According to r²SCAN, NiFe₉ (space group #187) has a unit cell volume of 118.8 Å³ and a number of atoms in the cell of 10.
According to SevenNet-l3i5 (machine-learned potential), Pt4Ni5 (space group I4/mmm) has a unit cell volume (18 atoms) of 235.9 Å³.
At the MS-B86bl level, NaCsSeO₄ (space group #82) shows a unit-cell volume (Z = 2) of 352.0 Å³.
At the r²SCAN0 level, L21 Ru₂MnGa shows a unit-cell volume (Z = 4) of 213.4 Å³.
At the GGA-PBE level, SmNi9Pb2 (space group I41/amd) shows a cell volume (48 atoms) of 705.1 Å³ and a volume per atom of 14.69 Å³.
At the vdW-DF2 level, bismuth(III) telluride (space group #12) shows a unit cell volume (10 atoms) of 408.6 Å³.
According to GGA-PBEsol, Ba₂TiSnO₆ (space group #123) has a unit cell volume (10 atoms) of 134.0 Å³.
According to r²SCAN, Cr₂NbO₆ (space group #136) has a unit cell volume of 185.9 Å³ and a number of formula units Z of 2.
At the r²SCAN+rVV10 level, Ag₂CdSnSe₃S (space group #1) shows a unit cell volume (8 atoms) of 210.5 Å³ and a volume per atom of 26.31 Å³.
According to MACE-MPA-0 (machine-learned potential), Mg₃Al (space group #69) has a unit cell volume (Z = 4) of 336.3 Å³.
At the r²SCAN level, NdB₃C₃ (space group #223) shows a unit-cell volume of 116.2 Å³ and a number of atoms in the cell of 14.
At the r²SCAN level, Sr₃Ga₂As₄ (space group #15) shows a unit cell volume (Z = 4) of 974.9 Å³ and a volume per atom of 27.08 Å³.
According to r²SCAN, Ba₂Ta₈Nb₇O₃₂ (space group #146) has a cell volume V (hexagonal axes, 147 atoms) of 1879 Å³.
According to HSE, HfNb₃S₆ (space group #148) has a cell volume (hexagonal axes) of 1269 Å³, a number of formula units Z of 6 and a volume per atom of 21.15 Å³.
At the r²SCAN+D3(BJ) level, HfTiS4 (space group P2/m) shows a conventional cell volume (12 atoms) of 252.1 Å³.
According to r²SCAN+D3(BJ), Rb₂CdF₂Cl₂ (space group #139) has a unit cell volume (14 atoms) of 325.5 Å³ and a volume per atom of 23.25 Å³.
According to PBE0, KOs₂O₆ (space group #227) has a cell volume (72 atoms) of 1022 Å³.
According to GGA-PBEsol, ordered K₀.₅Na₀.₅LiTiCrSe₄ (space group #12) has a unit cell volume (32 atoms) of 645.8 Å³ and a volume per atom of 20.18 Å³.
According to r²SCAN, CaScRh (space group #129) has a unit cell volume (Z = 2) of 141.8 Å³ and a volume per atom of 23.64 Å³.
At the r²SCAN level, Hf4Pt4InSn3 (space group P-43m) shows a unit cell volume of 255.8 Å³ and a number of formula units Z of 1.
According to HSE, CaRhPtO₆ (space group #149) has a unit cell volume (Z = 1) of 114.9 Å³.
At the GGA-PBEsol level, WCu (space group #129) shows a unit cell volume of 55.53 Å³ and a number of formula units Z of 2.
According to r²SCAN, SrGa₄ (space group #139) has a volume of the unit cell of 209.3 Å³, a number of atoms in the cell of 10 and a volume per atom of 20.93 Å³.
At the GGA-PBEsol level, ordered Sc₀.₅Al₀.₅N (space group #156) shows a volume of the conventional unit cell (4 atoms) of 48.87 Å³.
At the PET-MAD-S 1.6 (machine-learned potential) level, MgZrPd₂ (space group #139) shows a unit cell volume (8 atoms) of 138.6 Å³ and a volume per atom of 17.33 Å³.
At the r²SCAN level, Zn2O (space group Cmc21) shows a unit cell volume of 2011 Å³ and a number of formula units Z of 52.
At the r²SCAN level, CaSrZr₂O₆ (space group #65) shows a unit cell volume of 272.6 Å³ and a number of formula units Z of 2.
According to rVV10, demicheleite-(Br) (bismuth sulfide bromide) has a volume of the unit cell of 338.8 Å³ and a number of atoms in the cell of 12.
At the r²SCAN level, Hf₅Si₄ (space group #92) shows a volume of the unit cell (36 atoms) of 635.8 Å³.
At the r²SCAN level, SrRu₂GeAs (space group #107) shows a volume of the unit cell of 192.2 Å³ and a number of atoms in the cell of 10.
At the r²SCAN+U level, Ti₂₁W₂O₄₈ (space group #16) shows a cell volume V (71 atoms) of 831.4 Å³.
At the r²SCAN level, strontium carbonate (space group #44) shows a unit cell volume (10 atoms) of 137.2 Å³ and a volume per atom of 13.72 Å³.